Within r²SCAN+rVV10, P63/mmc NbSe2(0001) on Pnnm CrB4(001) is found to have a work of separation of 1.42 J/m², a minimum interfacial distance of 2.10 Å and a contact potential difference Φ(NbSe2) − Φ(CrB4) of 1.08 eV.
AgZn2MnS4 (I-42m) was studied in DFT (r2SCAN), where its free-carrier plasma energy without interband screening equals 2.09 eV, its minimum Drude plasma frequency over polarization directions equals 1.65 eV, its lowest bulk plasmon energy equals 1.47 eV, its width of the transparency window above the plasmon equals 0.00 eV, its fraction of incident sunlight absorbed by an opaque specimen equals 76 % and its visible light transmittance of a 10 nm film equals 91 %.
Within DFT (r2SCAN), AgCuZnTiSe4 (I-4) is found to have a lowest optical-branch frequency at the BZ center (negative for an imaginary mode) of 43.04 cm-1.
A (100) slab of vanadium(III) oxyfluoride (VOF) (P41212) (9.2 Å film) was studied in r²SCAN+D3(BJ), where its surface electron affinity χ equals 5.1 eV.
Within DFT (LDA), W2Os4GaSn (P4/mmm) is found to have an average DOS within approximately ±0.4 eV of the Fermi level of 0.720 states/eV per atom.
Within rVV10, C26H16Se2 (P21/c) (remark: doubtful) is found to have a CBM effective mass of 1.44 m0.
Within r²SCAN+rVV10 shifted to the HSE06 gap, Cs2AuVS4 (Fddd) is found to have an index of refraction along a at a wavelength of 589 nm of 2.88, a refractive index n_b at 589 nm of 3.13 and a refractive index along the c axis at 589 nm of 2.61.
Within r²SCAN+rVV10, Cs2BaHgSb2 (Pmc21) is found to have a Sb 5s electron count per atom (filled states) of 1.8, a VBM-referenced center of mass of the occupied Sb 5s partial DOS of -8.48 eV, a Sb 5p electron count per atom (filled states) of 4.7 and a VBM-referenced center of mass of the occupied Sb 5p partial DOS of -1.39 eV.
Within DFT (r2SCAN), AgCNH2S2 (I-42d) is found to have an energy separation between the two highest valence bands of 0.00 eV.
Within DFT (r2SCAN), Ba2Cu2Al3 (C2/m) is found to have an absorptive part of the interband relative permittivity at 0.5 eV of 56, an absorptive part of the interband relative permittivity at 0.75 eV of 31, an absorptive part of the interband relative permittivity at 1 eV of 26, an absorptive part of the interband relative permittivity at 1.25 eV of 22, an absorptive part of the interband relative permittivity at 1.5 eV of 20 and an absorptive part of the interband relative permittivity at 2 eV of 18.
Within r²SCAN+SOC, rock-salt mercuric selenide (Fm-3m) is found to have an average DOS within approximately ±0.4 eV of the Fermi level of 0.432 states/eV per atom.
indium monochloride (InCl) (Cmcm) was studied in r²SCAN+rVV10, where its Cl quadrupolar coupling constant C_Q (absolute value) equals 1.79 MHz and its Cl NQR frequency ν_NQR (highest line) equals 0.962 MHz.
Within DFT (r2SCAN), Hf3PdN (Cmcm) is found to have a zz component of the N electric-field-gradient tensor in its principal axis system of -0.43 ×10²¹ V/m², an asymmetry parameter of the electric field gradient at N of 0.23, a N quadrupolar coupling constant C_Q (absolute value) of 0.213 MHz and a N NQR frequency ν_NQR (highest line) of 0.172 MHz.
Within r²SCAN+rVV10, La3SeI7 (P3m1) is found to have a La 5d electron count per atom (filled states) of 1.7, a La 4f electron count per atom (filled states) of 0.2, a VBM-referenced center of mass of the occupied La 4f partial DOS of -0.69 eV, a Se 4p electron count per atom (filled states) of 4.6, a VBM-referenced center of mass of the occupied Se 4p partial DOS of -0.82 eV and an I 5p electron count per atom (filled states) of 5.3.
Within DFT (r2SCAN), FeRu3Ga2 (P4/mmm) is found to have a ρλ figure of merit along the worst transport axis of 16.3 ×10⁻¹⁶ Ω m².
tetragonal LuLF was studied in DFT-PBEsol, where its aggregate shear modulus equals 34.3 GPa, its polycrystalline Young's modulus E equals 91.1 GPa, its aggregate Poisson's ratio equals 0.329, its elastic constant C11 equals 132 GPa, its elastic constant C12 equals 56.0 GPa and its elastic constant C13 equals 65.0 GPa.
Within DFT (r2SCAN), Ta6Mo5Ni (Immm) is found to have a distance between the nearest tantalum and molybdenum atoms of 2.73 Å and a distance between the nearest tantalum and nickel atoms of 2.78 Å.
MgMnSn (P4/nmm) was studied in DFT (r2SCAN), where its V/N equals 21 Å³/atom.
A substitutional K impurity at the Mo site in molybdenite (molybdenum(IV) sulfide) (P63/mmc) was studied in DD-RSH-CAM, where its trap level E_t − E_v (0/−1) equals 0.40 eV, its trap depth E_c − E_t (0/−1) equals 1.08 eV, its trap level E_t − E_v (−1/−2) equals 0.69 eV and its trap depth E_c − E_t (−1/−2) equals 0.79 eV.
AgZn6In (Pmm2) was studied in DFT (r2SCAN), where its absorptive part of the interband relative permittivity at 3 eV equals 8.8 and its absorptive part of the interband relative permittivity at 5 eV equals 1.5.
The 119Sn Mössbauer effect in Mn2SnV3(PO4)6 (P1) was studied in DFT (r2SCAN), where its Sn Mössbauer shift δ (w.r.t. CaSnO3 or SnO2) equals -0.23 mm/s, its Sn quadrupole splitting equals 0.09 mm/s, its zz component of the Sn electric-field-gradient tensor in its principal axis system equals -1.07 ×10²¹ V/m² and its asymmetry parameter of the electric field gradient at Sn equals 0.61.
Within DFT (r2SCAN), CaAg11Al (C2/m) is found to have a free-carrier plasma energy without interband screening of 5.72 eV, a minimum Drude plasma frequency over polarization directions of 5.11 eV, a lowest bulk plasmon energy of 7.52 eV, a plasmonic figure of merit −ε′/ε″ at 633 nm of 2.2, a fraction of incident sunlight absorbed by an opaque specimen of 18 % and a visible light transmittance of a 10 nm film of 40 %.
Within r²SCAN+rVV10, Cr(110)/MgGa2O4(001) (remark: this method failed a lab check: a work of adhesion's change between two substrates) is found to have a work of separation of 1.58 J/m², an adhesion energy W_ad (capped at twice the metal's surface energy) of 1.58 J/m² and a contact angle θ of 120 deg.
Cs4(O2)3 (P1) was studied in hybrid DFT (HSE06), where its calculated energy gap for one spin direction equals 4.65 eV.
Na2PdS2 (Cmc21) (at 300 K) was studied in DFT (r2SCAN), where its median group velocity of heat-carrying phonons along the direction of lowest thermal conductivity equals 1.5 km s⁻¹ and its median relaxation time of heat-carrying phonons along the lowest-κ direction equals 6.4 ps.
Within DFT (r2SCAN), Sc2Zr2CBi2 (I4/mmm) is found to have a free-carrier plasma energy without interband screening of 3.04 eV, a minimum Drude plasma frequency over polarization directions of 2.36 eV, a lowest bulk plasmon energy of 16.55 eV, a fraction of incident sunlight absorbed by an opaque specimen of 51 %, a visible light transmittance of a 10 nm film of 34 % and a spectral extent of optical hyperbolicity of 0.00 eV.
Within DFT (r2SCAN), Ti3Co4Ge2Si2 (Immm) (remark: metallic, and in good metals electrons carry most of the heat) is found to have a bulk modulus divided by modulus of rigidity of 1.67, a compressional wave velocity of 6.82 km s⁻¹, a sound velocity v_T (shear mode) of 3.94 km s⁻¹, a Debye sound velocity v_D of 4.37 km s⁻¹, a Debye temp. of 552 K and a minimum lattice contribution to the thermal conductivity of 1.5 W/m-K.
H in an interstitial position in ordered Hg0.5Zn0.5S (Pmn21) was studied in hybrid DFT (HSE06), where its trap level E_t − E_v (+1/0) equals 1.48 eV and its trap depth E_c − E_t (+1/0) equals 0.01 eV.
Within DFT (r2SCAN), BaSrCo4C4 (I422) (on the lattice of SrCaCo4C4) is found to have an average DOS within approximately ±0.2 eV of the Fermi level of 0.532 states/eV per atom.
Sc9Se2 (Cmc21) was studied in DFT (r2SCAN), where its volume magnetization μ_0M equals 0.005 T and its DOS spin polarization at E_F equals 5 %.
Fe3Ni2 (I4/mmm) was studied in DFT (r2SCAN), where its average energy of a set of vacancies equals 1.86 eV.
Cd2InN (R-3m) was studied in DFT-PBEsol, where its lowest optical-branch frequency at the BZ center (negative for an imaginary mode) equals 40.37 cm-1, its ab-plane electron-phonon resistivity at 300 K equals 34.28 uOhm cm, its phonon-limited electrical resistivity ρ_c at 300 K equals 60.04 uOhm cm, its EPC constant λ equals 0.876 and its electronic mean free path at T = 300 K equals 4.501 nm.